With DFT-r2SCAN, we obtain for Ag1 Cu1 F2 Se2 Sr2 [P-4m2] an Ag 4d PDOS per atom integrated over occupied states of 9.8, an occupied Ag 4d band centre relative to the VBM of -4.06 eV, a Cu 3d PDOS per atom integrated over occupied states of 9.9, an occupied Cu 3d band centre relative to the VBM of -1.45 eV, a Se 4p PDOS per atom integrated over occupied states of 5.2 and an occupied Se 4p band centre relative to the VBM of -2.85 eV.
With DFT-r2SCAN, we obtain for Al2 O6 Pb1 Si1 [C2/c] a Si 3p PDOS per atom integrated over occupied states of 0.9, an occupied Si 3p band centre relative to the VBM of -4.12 eV, an O 2p PDOS per atom integrated over occupied states of 5.2 and an occupied O 2p band centre relative to the VBM of -2.34 eV.
With r2SCAN+U+rVV10, we obtain for CrF5 [Pbcm] a Cr 3d PDOS per atom integrated over occupied states of 3.6, an occupied Cr 3d band centre relative to the VBM of -4.46 eV, a F 2p PDOS per atom integrated over occupied states of 5.4 and an occupied F 2p band centre relative to the VBM of -3.12 eV.
Calculations on F7 Li3 Ni2 [Cmc21] with r2SCAN+U yield a Ni 3d PDOS per atom integrated over occupied states of 8.2, an occupied Ni 3d band centre relative to the VBM of -1.61 eV, a F 2p PDOS per atom integrated over occupied states of 5.8 and an occupied F 2p band centre relative to the VBM of -2.98 eV.
With DFT-r2SCAN, we obtain for Ce2 Ni3 Si4 Zn1 [P-4m2] a Zn 3d PDOS per atom integrated over occupied states of 9.9, an occupied Zn 3d band center relative to the Fermi level of -7.80 eV, a Si 3p PDOS per atom integrated over occupied states of 3.0 and an occupied Si 3p band center relative to the Fermi level of -3.34 eV.
Calculations on Sc1 Si5 V5 [C2/m] with DFT-r2SCAN yield a Sc 3d PDOS per atom integrated over occupied states of 2.1, an occupied Sc 3d band center relative to the Fermi level of -2.31 eV, a V 3d PDOS per atom integrated over occupied states of 4.1, an occupied V 3d band center relative to the Fermi level of -1.93 eV, a Si 3p PDOS per atom integrated over occupied states of 3.0 and an occupied Si 3p band center relative to the Fermi level of -3.72 eV.
Calculations on Cu1 Si1 Ta4 [I422] with DFT-r2SCAN yield a Ta 5d PDOS per atom integrated over occupied states of 4.1, an occupied Ta 5d band center relative to the Fermi level of -2.27 eV, a Cu 3d PDOS per atom integrated over occupied states of 9.5, an occupied Cu 3d band center relative to the Fermi level of -4.18 eV, a Si 3p PDOS per atom integrated over occupied states of 3.1 and an occupied Si 3p band center relative to the Fermi level of -4.10 eV.
With DFT-r2SCAN, we obtain for Al4 Co3 Pd1 [P4/mmm] a Co 3d PDOS per atom integrated over occupied states of 8.1, an occupied Co 3d band center relative to the Fermi level of -2.07 eV, a Pd 4d PDOS per atom integrated over occupied states of 9.3, an occupied Pd 4d band center relative to the Fermi level of -4.34 eV, an Al 3p PDOS per atom integrated over occupied states of 2.3 and an occupied Al 3p band center relative to the Fermi level of -4.44 eV.
With DFT-r2SCAN, we obtain for Co2 Sb2 Ta1 Y1 [Pmn21] an Y 4d PDOS per atom integrated over occupied states of 2.4, an occupied Y 4d band centre relative to the VBM of -2.13 eV, a Ta 5d PDOS per atom integrated over occupied states of 4.0, an occupied Ta 5d band centre relative to the VBM of -2.31 eV, a Co 3d PDOS per atom integrated over occupied states of 8.1 and an occupied Co 3d band centre relative to the VBM of -1.32 eV.
Calculations on SrAuF6 [P-1] with DFT-r2SCAN yield an Au 5d PDOS per atom integrated over occupied states of 8.3, an occupied Au 5d band centre relative to the VBM of -4.76 eV, a F 2p PDOS per atom integrated over occupied states of 5.6 and an occupied F 2p band centre relative to the VBM of -3.26 eV.
Calculations on Ca1 Cu1 Mg14 [Amm2] with DFT-r2SCAN yield a Cu 3d PDOS per atom integrated over occupied states of 9.9 and an occupied Cu 3d band center relative to the Fermi level of -2.82 eV.
With DFT-r2SCAN, we obtain for As1 Rh1 Y1 [P21/m] an As 4p PDOS per atom integrated over occupied states of 3.6 and an occupied As 4p band center relative to the Fermi level of -3.84 eV.
With DFT-r2SCAN, we obtain for Hf6Sn2Si [P-62m] a Hf 5d PDOS per atom integrated over occupied states of 3.1, an occupied Hf 5d band center relative to the Fermi level of -1.79 eV, a Sn 5s PDOS per atom integrated over occupied states of 1.3, an occupied Sn 5s band center relative to the Fermi level of -8.15 eV, a Sn 5p PDOS per atom integrated over occupied states of 3.0 and an occupied Sn 5p band center relative to the Fermi level of -2.94 eV.
Calculations on C2H6MnO6S [Fddd] with r2SCAN+U+rVV10 yield an O 2p PDOS per atom integrated over occupied states of 4.9, an occupied O 2p band centre relative to the VBM of -4.20 eV, a S 3p PDOS per atom integrated over occupied states of 1.2 and an occupied S 3p band centre relative to the VBM of -7.18 eV.
With DFT-r2SCAN, we obtain for ordered Ga0.25Al0.75N [Pm] a N 2p PDOS per atom integrated over occupied states of 4.5 and an occupied N 2p band centre relative to the VBM of -2.39 eV.
With DFT-r2SCAN, we obtain for Nb5 Ru4 V1 [C2/m] a Nb 4d PDOS per atom integrated over occupied states of 4.1, an occupied Nb 4d band center relative to the Fermi level of -2.97 eV, a V 3d PDOS per atom integrated over occupied states of 3.7, an occupied V 3d band center relative to the Fermi level of -2.07 eV, a Ru 4d PDOS per atom integrated over occupied states of 7.2 and an occupied Ru 4d band center relative to the Fermi level of -3.31 eV.
Calculations on Ga3 Hf2 Ru1 [P63/mmc] with DFT-r2SCAN yield a Ga 4p PDOS per atom integrated over occupied states of 2.3 and an occupied Ga 4p band center relative to the Fermi level of -4.09 eV.
Calculations on RbAg(SO4)2 [P-1] with DFT-r2SCAN yield a Rb 4p PDOS per atom integrated over occupied states of 6.0, an occupied Rb 4p band centre relative to the VBM of -7.92 eV, an Ag 4d PDOS per atom integrated over occupied states of 9.2, an occupied Ag 4d band centre relative to the VBM of -3.61 eV, a S 3p PDOS per atom integrated over occupied states of 1.2 and an occupied S 3p band centre relative to the VBM of -5.94 eV.
Calculations on C7H17CoF3N5O6S [P21] with r2SCAN+rVV10 yield a Co 3d PDOS per atom integrated over occupied states of 7.4, an occupied Co 3d band centre relative to the VBM of -1.03 eV, a C 2p PDOS per atom integrated over occupied states of 2.4, an occupied C 2p band centre relative to the VBM of -5.86 eV, an O 2p PDOS per atom integrated over occupied states of 4.8 and an occupied O 2p band centre relative to the VBM of -3.61 eV.
With DFT-r2SCAN, we obtain for Al1 In4 Mg3 Sr2 [P-4m2] an In 5s PDOS per atom integrated over occupied states of 1.4, an occupied In 5s band center relative to the Fermi level of -5.50 eV, an In 5p PDOS per atom integrated over occupied states of 3.0, an occupied In 5p band center relative to the Fermi level of -1.99 eV, an Al 3p PDOS per atom integrated over occupied states of 2.4 and an occupied Al 3p band center relative to the Fermi level of -2.82 eV.
With r2SCAN+rVV10, we obtain for Al1 Ba2 In1 Te5 [Cmc21] a Te 5s PDOS per atom integrated over occupied states of 1.8, an occupied Te 5s band centre relative to the VBM of -10.24 eV, a Te 5p PDOS per atom integrated over occupied states of 4.8 and an occupied Te 5p band centre relative to the VBM of -1.64 eV.
Calculations on In2 S1 Te2 [C2/m] with r2SCAN+rVV10 yield an In 5s PDOS per atom integrated over occupied states of 1.1, an occupied In 5s band centre relative to the VBM of -5.61 eV, an In 5p PDOS per atom integrated over occupied states of 1.6, a Te 5s PDOS per atom integrated over occupied states of 1.7, an occupied Te 5s band centre relative to the VBM of -10.34 eV and a Te 5p PDOS per atom integrated over occupied states of 4.3.
Calculations on Al1 Ge3 Rh4 Y2 [P-4m2] with DFT-r2SCAN yield a Ge 4s PDOS per atom integrated over occupied states of 1.3, an occupied Ge 4s band center relative to the Fermi level of -9.50 eV, a Ge 4p PDOS per atom integrated over occupied states of 2.8 and an occupied Ge 4p band center relative to the Fermi level of -3.72 eV.
With DFT-r2SCAN, we obtain for ordered Cd0.2Zn0.8S [P3m1] a Cd 4d PDOS per atom integrated over occupied states of 10, an occupied Cd 4d band centre relative to the VBM of -7.94 eV, a Zn 3d PDOS per atom integrated over occupied states of 10, an occupied Zn 3d band centre relative to the VBM of -6.42 eV, a S 3p PDOS per atom integrated over occupied states of 5.2 and an occupied S 3p band centre relative to the VBM of -2.77 eV.